Within r²SCAN, PdTe5 [P-3m1] is found to have a magnetic moment per formula unit of 0.00 μB. Within HSE, orthorhombic Pb2Cl3F [Fdd2, #43] is found to have a magnetic moment per formula unit of 0.00 μB. Within HSE06+D3, monoclinic Ag2Al2Te3S [C2, #5] is found to have a magnetic moment per formula unit of 0.00 μB. tetragonal lithium niobium oxide (Li3NbO4) [I-42m, #121] was studied in r²SCAN, where its magnetic moment per formula unit equals 0.00 μB. Within r²SCAN, orthorhombic intermetallic SrCa3Pt [Cmmm, #65] is found to have a magnetic moment per formula unit of 0.00 μB. Within r²SCAN, rhombohedral intermetallic UAu2Sn [R-3m, #166] is found to have a magnetic moment per formula unit of 0.00 μB. MgTaO3 [R32] was studied in r²SCAN, where its magnetic moment per formula unit equals 0.00 μB. hexagonal potassium actinium sulfide (KAcS2) [P63/mmc, #194] was studied in HSE, where its magnetic moment per formula unit equals 0.00 μB.